Crystal; Space group; Functional; Result
hexagonal Ag2O; P-3m1; DFT (r2SCAN); "unit cell volume 42.61 Å³; number of atoms in the cell 3; volume per atom 14.20 Å³"
Co2Ni3Si10 (cobalt nickel silicide); Immm; DFT (LDA); "unit cell volume 374.7 Å³; number of formula units Z 2"